Calculated properties

Calculations on tetragonal Sc2Ru3Sn2 [#139] with r2SCAN yield an E_f of -0.36 eV atom⁻¹.